DFT results

tetragonal Dy-Y-Pd-Pb compound Dy3Y2Pd2Pb in I-42m, no. 121 by DFT-r2SCAN => unit cell volume 829.4 Å³, number of formula units Z 4